compound; space group; theory; result
Mn2Pd5In; P4/mmm; DFT (r2SCAN); "modulus of rigidity 58 GPa; elastic modulus 154 GPa"
YHfRu2; P4/mmm; DFT (r2SCAN); "modulus of rigidity 75.3 GPa; elastic modulus 195 GPa; transverse contraction ratio 0.29; mass density 10.8 g/cm^3; B 158 GPa; elastic anisotropy (universal index) 0.40"
GeSe; R-3m; r²SCAN+rVV10; "modulus of rigidity 22 GPa; elastic modulus 54 GPa"
VMnPd6; P4/mmm; DFT (r2SCAN); "modulus of rigidity 67.0 GPa; elastic modulus 178 GPa; transverse contraction ratio 0.33; mass density 10.5 g/cm^3; B 169 GPa; elastic anisotropy (universal index) 1.5"
PrRu2Ge2; I4/mmm; DFT (r2SCAN); "modulus of rigidity 70.4 GPa; elastic modulus 179 GPa; transverse contraction ratio 0.27; mass density 8.77 g/cm^3; B 130 GPa; elastic anisotropy (universal index) 0.14"
Sc2TiAuO; P4/mmm; DFT (r2SCAN); "modulus of rigidity 77.5 GPa; elastic modulus 196 GPa; transverse contraction ratio 0.26; mass density 7.45 g/cm^3; B 138 GPa; elastic anisotropy (universal index) 0.11"
Ba2YInSe5; Cmc21; r²SCAN+rVV10; "modulus of rigidity 23.0 GPa; elastic modulus 58.1 GPa; transverse contraction ratio 0.26; mass density 5.42 g/cm^3; B 39.5 GPa; elastic anisotropy (universal index) 0.49"
Ni3Rh; I4/mmm; DFT (r2SCAN); "modulus of rigidity 103 GPa; elastic modulus 269 GPa; transverse contraction ratio 0.30; mass density 10.1 g/cm^3; B 225 GPa; elastic anisotropy (universal index) 0.76"